## Cu<sub>3</sub>VSe<sub>4</sub>(100) [P-43m]/HfO<sub>2</sub>(001) [P4<sub>2</sub>/nmc]
r2SCAN+rVV10 with HSE06 band edges results
valence band offset (film relative to the substrate): 4.48 eV
conduction band offset (film relative to the substrate): -0.13 eV

## InGaSb<sub>2</sub>(001) [P-4m2] [zincblende (100)]/Lu<sub>2</sub>SiO<sub>5</sub>(10-1) [C2/c]
r2SCAN+rVV10 with HSE06 band edges results
valence band offset (film relative to the substrate): 4.34 eV
conduction band offset (film relative to the substrate): -2.07 eV

## BaF<sub>2</sub>(110) [Fm-3m]/ZnGa<sub>2</sub>O<sub>4</sub>(110) [Fd-3m]
r2SCAN+rVV10 with HSE06 band edges results
valence band offset (film relative to the substrate): -1.68 eV
conduction band offset (film relative to the substrate): 2.74 eV

## AlInN<sub>2</sub>(010) [Pmc2<sub>1</sub>] [wurtzite (10-10)]/InGaN<sub>2</sub>(010) [Pmc2<sub>1</sub>] [wurtzite (10-10)]
r2SCAN+rVV10 with HSE06 band edges results
valence band offset (film relative to the substrate): -0.393 eV
conduction band offset (film relative to the substrate): 0.528 eV

## Tl<sub>2</sub>BeF<sub>4</sub>(100) [Pnma]/GeSb<sub>2</sub>Te<sub>4</sub>(0001) [R-3m]
r2SCAN+rVV10 with HSE06 band edges results
valence band offset (film relative to the substrate): -2.07 eV
conduction band offset (film relative to the substrate): 2.77 eV

## P-3m1 La2O3(0001) on P63/mmc InGaO3(10-10), fit 2
r2SCAN+rVV10 with HSE06 band edges results
valence band offset (film relative to the substrate): 0.122 eV
conduction band offset (film relative to the substrate): 2.10 eV

## BeSe(110) [F-43m]/Bi<sub>2</sub>SiO<sub>5</sub>(100) [Cmc2<sub>1</sub>]
r2SCAN+rVV10 with HSE06 band edges results
valence band offset (film relative to the substrate): 1.31 eV

## GeSe(100) [Pnma]/LiC(112) [Immm]
r2SCAN+rVV10 with HSE06 band edges results
valence band offset (film relative to the substrate): 1.99 eV
conduction band offset (film relative to the substrate): -1.32 eV

## I-42d AgGaSe2(101) on I-42d AgInS2(101)
r2SCAN+rVV10 with HSE06 band edges results
remark: not checked against measurements
valence band offset (film relative to the substrate): 0.35 eV
conduction band offset (film relative to the substrate): 0.28 eV

## SrMoO<sub>4</sub>(001) [I4<sub>1</sub>/a]/Rb<sub>2</sub>PtC<sub>2</sub>(10-10) [P-3m1]
r2SCAN+rVV10 with HSE06 band edges results
valence band offset (film relative to the substrate): -5.04 eV
conduction band offset (film relative to the substrate): -1.35 eV

## MgTe(11-20) [P6<sub>3</sub>mc]/LiTa<sub>3</sub>O<sub>8</sub>(110) [C2/c]
r2SCAN+rVV10 with HSE06 band edges results
valence band offset (film relative to the substrate): 3.01 eV
conduction band offset (film relative to the substrate): 1.22 eV

## Sr<sub>4</sub>As<sub>2</sub>O(001) [I4/mmm]/MgGeAs<sub>2</sub>(110) [I-42d]
r2SCAN+rVV10 with HSE06 band edges results
valence band offset (film relative to the substrate): 0.10 eV
conduction band offset (film relative to the substrate): 0.34 eV

## InNbO<sub>4</sub>(010) [P2/c]/GaF<sub>3</sub>(01-12) [R-3c]
r2SCAN+rVV10 with HSE06 band edges results
valence band offset (film relative to the substrate): 2.76 eV
conduction band offset (film relative to the substrate): -0.129 eV

## BAs(111)A [F-43m]/WSe<sub>2</sub>(0001) [P6<sub>3</sub>/mmc], coincidence cell 2
r2SCAN+rVV10 with HSE06 band edges results
valence band offset (film relative to the substrate): 0.555 eV
conduction band offset (film relative to the substrate): 0.894 eV

## GaP(110) [F-43m]/Ge<sub>2</sub>ON<sub>2</sub>(110) [Cmc2<sub>1</sub>]
r2SCAN+rVV10 with HSE06 band edges results
valence band offset (film relative to the substrate): 2.17 eV
conduction band offset (film relative to the substrate): -0.0754 eV

## GeF<sub>2</sub>(100) [P2<sub>1</sub>2<sub>1</sub>2<sub>1</sub>]/Ba<sub>2</sub>TiO<sub>4</sub>(10-1) [P2<sub>1</sub>/c]
r2SCAN+rVV10 with HSE06 band edges results
valence band offset (film relative to the substrate): -0.05 eV
conduction band offset (film relative to the substrate): -0.67 eV

## P21/c La2SiO5(100) on Fm-3m YN(100)
r2SCAN+rVV10 with HSE06 band edges results
valence band offset (film relative to the substrate): -2.86 eV
conduction band offset (film relative to the substrate): 2.32 eV

## Cu<sub>2</sub>ZnSiS<sub>4</sub>(110) [Pmn2<sub>1</sub>]/NiF<sub>2</sub>(100) [P4<sub>2</sub>/mnm]
r2SCAN+rVV10 with HSE06 band edges results
valence band offset (film relative to the substrate): 3.12 eV
conduction band offset (film relative to the substrate): -0.17 eV

## Aea2 Si2CN4(100) on R-3c IrF3(10-14)
r2SCAN+rVV10 with HSE06 band edges results
valence band offset (film relative to the substrate): -1.56 eV
conduction band offset (film relative to the substrate): 0.976 eV

## IrF<sub>3</sub>(10-14) [R-3c]/CdS(110) [F-43m]
r2SCAN+rVV10 with HSE06 band edges results
valence band offset (film relative to the substrate): 0.176 eV
conduction band offset (film relative to the substrate): 1.30 eV

## P4/nmm BaHCl(001) on P42/mnm MnF2(100)
r2SCAN+rVV10 with HSE06 band edges results
valence band offset (film relative to the substrate): 0.28 eV
conduction band offset (film relative to the substrate): -0.11 eV

## Ta<sub>3</sub>N<sub>5</sub>(001) [Cmcm]/CaPtF<sub>6</sub>(01-12) [R-3]
r2SCAN+rVV10 with HSE06 band edges results
valence band offset (film relative to the substrate): 2.55 eV
conduction band offset (film relative to the substrate): 0.137 eV

## Bi<sub>2</sub>MgO<sub>6</sub>(100) [P4<sub>2</sub>/mnm]/AlN(10-10) [P6<sub>3</sub>mc]
r2SCAN+rVV10 with HSE06 band edges results
valence band offset (film relative to the substrate): -0.61 eV
conduction band offset (film relative to the substrate): -5.19 eV

## Sr<sub>2</sub>Sn(001) [Pnma]/LaBr<sub>3</sub>(10-11) [P6<sub>3</sub>/m]
r2SCAN+rVV10 with HSE06 band edges results
valence band offset (film relative to the substrate): 3.77 eV
conduction band offset (film relative to the substrate): -0.11 eV